Computed values

crystal & space group & case & method & remark & E$_{vac}$ − E$_{VBM}$ [eV] \\
\hline
CrO3 & Ama2 & (100) surface, ending in half a plane of CrO2 over O, from the bulk band edges & r2SCAN+rVV10 & - & 8.8 \\
YScGeO5 & C2/c & (100) surface, ending in O over O and YScGeO, from the bulk band edges & r²SCAN & - & 7.0 \\
TmWO$_4$Cl (110) & No. 2 & terminated by O over Cl and W, from the bulk band edges & HSE06 & 4f levels left out & 9.2 \\
MgMn$_2$Cl$_6$ & No. 12 & freestanding sheet, 1-layer-thick film & rVV10 & not the ground state & 6.5 \\
elpasolite Cs$_2$NaYCl$_6$ (111) & - & terminated by a half layer of Na over CsCl$_3$, from the bulk band edges & HSE06 & - & 6.9 \\
Pb$_2$SnSTe$_2$ (11-20) & No. 156 & 11.0-Å-thick slab & PBEsol & - & 4.5 \\
Y$_4$Zr$_3$O$_{12}$ (12-3) & No. 1 & terminated by Y$_4$Zr$_3$O$_{12}$ over Y$_4$Zr$_3$O$_{12}$, from the bulk band edges & HSE06 & - & 6.5 \\
SrMn(SeO4)2 & R-3 & (2-1-112) surface, ending in 2 O (out of SrMn(SeO4)2) over SrMnSe2O6 (out of SrMn(SeO4)2) and SrMn(SeO4)2, from the bulk band edges & HSE06 & - & 7.8 \\
MgZn$_7$O$_8$ (11-20) & No. 156 & terminated by Zn$_4$O$_4$ over MgZn$_3$O$_4$, from the bulk band edges & HSE06 & - & 7.1 \\
BaAl$_2$O$_4$ (001) & No. 19 & terminated by Ba$_2$O$_2$ over Al$_2$O$_3$, from the bulk band edges & r²SCAN & - & 5.1 \\
NaNb$_3$O$_8$ (011) & No. 72 & terminated by O over O, from the bulk band edges & r²SCAN & - & 8.3 \\
In$_3$GaSb$_4$ (110) & No. 121 & terminated by InGaSb$_2$ over Sb, from the bulk band edges & HSE06 & - & 4.8 \\
La₆OsI₁₀ (lanthanum osmium iodide) & P-1 & (010) surface plane, I-terminated, with I and LaI beneath, from the bulk band edges & HSE06 & - & 4.3 \\
AgFe(SO4)2 & C2/m & (001) surface, ending in half a plane of Ag over O, from the bulk band edges & r2SCAN+U & - & 5.9 \\
Sr2Ga2O5 & Pbca & (010) surface, ending in Sr over half a plane of Sr and O, from the bulk band edges & HSE06 & - & 4.1 \\
Mg$_2$ZnMoN$_4$ (112) & No. 121 & terminated by 3 N over Mg$_2$ZnMo, from the bulk band edges & HSE06 & - & 6.9 \\